Simulation summary

- ScTlGeS4 in #4: DFT-r2SCAN unit-cell volume (Z = 2) 336.6 Å³
- InSbSe3 in #62: r2SCAN+rVV10 unit-cell volume (Z = 4) 542.0 Å³
- PbZnF6 in #148: DFT-r2SCAN unit-cell volume (hexagonal axes, 24 atoms) 331.8 Å³
- RhSF in #186: DFT-r2SCAN unit-cell volume 96.36 Å³, number of formula units Z 2
- TiP2O6F2 in P-3: SevenNet-l3i5+D3(BJ) (machine-learned potential) unit-cell volume (11 atoms) 145.9 Å³
- TiGe3C4 in R3m: SCAN+rVV10 unit-cell volume (hexagonal axes) 292.7 Å³, number of formula units Z 3, volume per atom 12.20 Å³
- ordered SnS0.8Se0.2 in #71: PET-MAD-S 1.6 (machine-learned potential) unit-cell volume (20 atoms) 505.5 Å³
- ZnAgSrSi2 in #119: r2SCAN+D3(BJ) unit-cell volume (Z = 2) 191.6 Å³
- PdSn2 in I41/acd: r2SCAN+rVV10 unit-cell volume (48 atoms) 1033 Å³
- Cs2NiO4 in #15: r2SCAN+U unit-cell volume (Z = 4) 637.3 Å³
- Sr9Cd4Bi9 in Pbam: DFT-PBEsol unit-cell volume 1484 Å³, number of atoms in the cell 44, volume per atom 33.72 Å³
- Ga2MgGeN4 in #31: DFT-HSE06 unit-cell volume (16 atoms) 184.3 Å³
- CaHg3 in Pm-3m: DFT-r2SCAN unit-cell volume (Z = 1) 101.0 Å³
- Pt2Ni3 in C2/m: MEAM (force field) unit-cell volume 126.2 Å³, number of atoms in the cell 10
- Eu3SbN in Pm-3m: r2SCAN+rVV10 unit-cell volume (Z = 1) 123.7 Å³
- Ru3Mo in #187: DFT-r2SCAN unit-cell volume 56.06 Å³, number of formula units Z 1
- SrCa2O3 in #164: mBEEF unit-cell volume (Z = 1) 92.04 Å³
- Sn4CdMgO6 in #156: revPBE unit-cell volume 228.3 Å³, number of formula units Z 1
- Mg3CaCs4F12 in #166: DFT-r2SCAN unit-cell volume (hexagonal axes, Z = 3) 1006 Å³
- Co2MgO4 in #91: DFT-r2SCAN unit-cell volume 270.2 Å³, number of atoms in the cell 28
- ordered Sr2Si0.5Ge0.5O4 in #22: DFT-r2SCAN unit-cell volume (56 atoms) 872.2 Å³
- Ga2CuAg in #25: DFT-r2SCAN unit-cell volume (4 atoms) 61.33 Å³
- CuY2Ge6 in #38: DFT-r2SCAN unit-cell volume (Z = 2) 349.4 Å³
- LiPbSeF in #129: PET-MAD-S 1.6 (machine-learned potential) unit-cell volume 154.0 Å³, number of formula units Z 2
- MgB2SnO6 in R-3: DFT-PBEsol unit-cell volume (hexagonal axes, 30 atoms) 288.6 Å³
- GaBa2O3 in #1: DFT-r2SCAN unit-cell volume (24 atoms) 480.7 Å³
- SnCoMg in #62: DFT-r2SCAN unit-cell volume 223.7 Å³, number of atoms in the cell 12, volume per atom 18.64 Å³
- cubic BaF2: vdW-DF unit-cell volume 245.1 Å³, number of formula units Z 4
- Nb5N6 in #193: PET-OMat-S (machine-learned potential) unit-cell volume (Z = 2) 250.6 Å³
- NpTl2I2Br4 in #12: r2SCAN+U unit-cell volume (Z = 2) 702.2 Å³, volume per atom 39.01 Å³
- hexagonal close-packed Ti: DFT-PBEsol unit-cell volume (2 atoms) 33.33 Å³, volume per atom 16.66 Å³
- Ga2Mg2O5 in #11: DFT-PBE unit-cell volume (Z = 2) 221.8 Å³